Calculated properties

| formula | space group | system | method | remark | result | experimental value |
|---|---|---|---|---|---|---|
| PtY<sub>6</sub>As<sub>2</sub>Te<sub>3</sub> | C2/m | - | r2SCAN+rVV10 | - | distance to the convex hull 39 meV per atom; cohesive energy per atom 5.46 eV atom⁻¹; density of states at the Fermi energy 0.44 per eV per atom; bare Sommerfeld coefficient 12.5 mJ/(mol K²); mass density 6.51 g cm⁻³; DFT+SOC formation energy -1.641 eV atom⁻¹ | - |
| Ti<sub>2</sub>HfAs | Cmcm | - | r2SCAN | - | distance to the convex hull 0.0 meV per atom; cohesive energy per atom 5.42 eV atom⁻¹; density of states at the Fermi energy 0.59 per eV per atom; bare Sommerfeld coefficient 5.56 mJ/(mol K²); mass density 8.28 g cm⁻³; DFT+SOC formation energy -0.766 eV atom⁻¹ | - |
| Zr2Ni6Zn | P-3m1 | - | r2SCAN | - | distance to the convex hull 92 meV per atom; cohesive energy per atom 4.86 eV atom⁻¹; density of states at the Fermi energy 0.57 per eV per atom; bare Sommerfeld coefficient 12.06 mJ/(mol K²); mass density 8.36 g cm⁻³ | - |
| IrRh | C2/m | - | r2SCAN | - | distance to the convex hull 62 meV per atom; cohesive energy per atom 6.25 eV atom⁻¹; density of states at the Fermi energy 1.27 per eV per atom; bare Sommerfeld coefficient 5.98 mJ/(mol K²); mass density 17.5 g cm⁻³; DFT+SOC formation energy 0.022 eV atom⁻¹ | - |
| hydrophilite (calcium chloride) (CaCl2) | - | - | r2SCAN+rVV10 | - | S<sub>vib</sub>(50 K) 14.1 J/(mol K); S<sub>vib</sub>(100 K) 39.3 J/(mol K); S<sub>vib</sub>(200 K) 79.8 J/(mol K); S<sub>vib</sub>(298 K) 107.1 J/(mol K); S<sub>vib</sub>(600 K) 157.8 J/(mol K); S<sub>vib</sub>(1000 K) 195.6 J/(mol K) | standard entropy = 104.6 J/(mol K) (hydrophilite, 298.15 K) |
| Ca<sub>10</sub>Sb<sub>4</sub>O<sub>3</sub> | I4/mmm | element: Ca | a learned potential, harmonic, at constant volume, without any electrons' part, on a structure that the potential relaxed and DFT didn't | - | lattice specific heat C<sub>v</sub> at 298 K (harmonic phonons, ML potential) 391 J/(mol K) | - |
| glassy NbLaAlO<sub>x</sub> (Nb:La:Al = 50:27:23) | - | - | r2SCAN+rVV10 | a learned potential made the glass | vibrational entropy at 300 K 2.38 k_B per atom; zero-point vibrational energy (ZPVE) 71.0 meV per atom | - |
| InBa<sub>3</sub>Se<sub>4</sub>Br | I4/mcm | - | r2SCAN+rVV10 | - | C<sub>v</sub>(50 K) 124.2 J/(mol K); C<sub>v</sub>(100 K) 182.7 J/(mol K); C<sub>v</sub>(200 K) 211.5 J/(mol K); C<sub>v</sub>(298 K) 218.7 J/(mol K); C<sub>v</sub>(600 K) 223.2 J/(mol K); C<sub>v</sub>(1000 K) 224.1 J/(mol K) | - |